## PtSc4Se2S in P2/m
r²SCAN results
states at Fermi level with spin-orbit coupling: 0.58 per eV per atom

## Y<sub>3</sub>Co<sub>8</sub>Cu in R3m, rhombohedral
r²SCAN results
formation energy: -0.04 eV/atom

## CaF2 in Fm-3m, (111) surface
r²SCAN results
surface ionization energy: 8.51 eV
observed: CaF2 (Fm-3m): surface ionisation energy 11.96 eV (printed as work function, Fermi energy plus half the gap)

## V<sub>3</sub>AuC in Pm-3m, cubic
r²SCAN results
largest spin moment within a sphere: 0.98 μB

## BaPb<sub>2</sub>Te<sub>3</sub> in Immm, orthorhombic
r²SCAN+rVV10 results
energy above hull: 30 meV/atom
cohesive energy: 3.66 eV/atom
density: 6.95 g/cm³
formation energy with spin-orbit coupling: -0.933 eV/atom

## TiFe in Pm-3m, cubic, (100)-oriented surface, terminated by Fe over Ti
r²SCAN results
work function: 3.83 eV

## Ga<sub>2</sub>Se<sub>3</sub> in I4<sub>1</sub>md, tetragonal, n-type conduction
r²SCAN + SOC results
highest power factor over relaxation time (300 K): 13 ×10¹⁰ W/(m K² s)
highest power factor over relaxation time (600 K): 33 ×10¹⁰ W/(m K² s)
highest power factor over relaxation time (900 K): 50 ×10¹⁰ W/(m K² s)

## NaCrVCl6 in P-31c
r²SCAN+U shifted to the HSE06 gap results
refractive index at 589 nm (across c): 2.91
refractive index at 589 nm (along c): 1.75

## PuZrAs<sub>2</sub> in R-3m, rhombohedral
r²SCAN results
field gradient Vzz (Zr): -2.23 ×10²¹ V/m²
field gradient's asymmetry (Zr): 0.00
quadrupole coupling size (Zr): 9.50 MHz
highest NQR line (Zr): 2.85 MHz
field gradient Vzz (As): -0.56 ×10²¹ V/m²
field gradient's asymmetry (As): 0.00

## AlHfBO<sub>5</sub> in C2/c, monoclinic
r²SCAN results
density: 6.91 g/cm³
cohesive energy: 6.97 eV/atom

## Ra<sub>2</sub>CuPoO<sub>6</sub> in I4/mmm, tetragonal
HSE results
calculated band gap: 0.87 eV

## CoPt<sub>7</sub>Si<sub>2</sub> in I4/mmm, tetragonal
SOGGA results
density of states within about 0.2 eV of the Fermi level: 0.750 states/eV per atom
spin polarisation near the Fermi level: -47.62 %
largest spin moment on one atom: 2.116 μB
magnetocrystalline anisotropy (positive for an easy axis): 0.100 meV/atom
magnetocrystalline anisotropy per volume (positive for an easy axis): 1.081 MJ/m³
orbital moment of the most magnetic element: -0.020 μB

## ZrSnO<sub>4</sub> in Cmmm, orthorhombic
PET-OMAD-S (machine-learned potential) results
energy relative to the I-4m2 structure: -45.32 meV/atom

## Ca<sub>3</sub>RhSi<sub>3</sub> in Cmcm, orthorhombic
r²SCAN results
resistivity times mean free path along worst axis: 88.8 ×10⁻¹⁶ Ω m²

## BaGa2 in Fd-3m
GGA-PBEsol results
resistivity at 300 K: 41.1 μΩ cm

## davidlloydite (Zn<sub>3</sub>(AsO<sub>4</sub>)<sub>2</sub>·4H<sub>2</sub>O)
r²SCAN+rVV10 results
formation energy: -1.34 eV/atom

## HgGa<sub>4</sub>Sb<sub>4</sub>S in R3m, rhombohedral
PET-OMat-S (machine-learned potential) results
volume: 29.5 Å³/atom

## Ge<sub>2</sub>MoO<sub>6</sub> in Pbcn, orthorhombic
r²SCAN+U results
volume: 9.9 Å³/atom

## ScNiCr<sub>2</sub>O<sub>6</sub> in R3, rhombohedral, -3.6% axial strain in the [11-20] direction
r²SCAN results
calculated band gap: 0.00 eV

## RbSr<sub>2</sub>RuO<sub>5</sub> in Immm, orthorhombic
r²SCAN results
electron density of states mass: 11 m_e
effective density of conduction states at 300 K: 8.8e+20 per cm³
distance to the next conduction band of its spin: 0.00 eV
hole mass: 8.1 m_e
hole density of states mass: 11 m_e
effective density of valence states at 300 K: 9.2e+20 per cm³

## MgPt4PdSb in P4/mmm
PET-OMat-S (machine-learned potential) results
remark: without LO-TO splitting
highest zone-center phonon: 254 cm-1

## VCr<sub>14</sub>Mn in Cmmm, orthorhombic
r²SCAN + SOC results
orbital moments (spins along c, V): -0.016 μB

## Sr<sub>2</sub>MgPd<sub>4</sub>Ge<sub>3</sub> in P-4m2, tetragonal
r²SCAN results
width of hyperbolic range: 0.00 eV
mean interband ε2 from 800 to 2500 nm: 33

## NaCl-type RbBr, structure relaxed with r2SCAN+rVV10
HISS results
calculated band gap: 6.06 eV
observed: band gap 7.4 eV (rocksalt)

## Ba<sub>2</sub>TiSnO<sub>6</sub> in Fm-3m, cubic, point defect V<sub>O</sub>
r²SCAN with HSE06 band edges results
remark: further charges may be stable
emission width at 300 K (hole capture at charge 0): 0.66 eV

## C<sub>18</sub>H<sub>16</sub>BrNO<sub>4</sub> in P2<sub>1</sub>, monoclinic
r²SCAN+rVV10 results
energy above hull: 239 meV/atom
cohesive energy: 5.05 eV/atom
density: 1.62 g/cm³

## Sr4Nb2O9 in P63/m, holes
HSE06 + SOC results
Seebeck coefficient at 900 K (doping 1e+18 per cm³): 827 μV/K
Seebeck coefficient at 900 K (doping 1e+19 per cm³): 628 μV/K
Seebeck coefficient at 900 K (doping 1e+20 per cm³): 430 μV/K
Seebeck coefficient at 900 K (doping 1e+21 per cm³): 231 μV/K

## IrPdAl<sub>2</sub> in Fm-3m, cubic
r²SCAN results
permittivity at 633 nm (ε1): -7.1
permittivity at 633 nm (ε2): 7.0

## baddeleyite-type HfO<sub>2</sub>, F<sub>O</sub>–La<sub>Hf</sub> complex
HSE results
transition level above valence band (+1/0): 0.52 eV
transition level below conduction band (+1/0): 5.17 eV
transition level above valence band (0/-2): 5.57 eV
transition level below conduction band (0/-2): 0.12 eV

## NaU<sub>2</sub>Hf<sub>4</sub>P<sub>7</sub> in P6<sub>3</sub>/mmc, hexagonal
r²SCAN results
formation energy: -1.28 eV/atom

## Cr<sub>3</sub>GaC in Cmcm, orthorhombic
r²SCAN results
states at the Fermi level: 0.57 per eV per atom

## Nb<sub>3</sub>B<sub>2</sub>S in P6<sub>3</sub>/mmc, hexagonal
r²SCAN results
colour CIELAB (L*): 76
colour CIELAB (a*): 1
colour CIELAB (b*): 4
colour CIELAB (C*): 4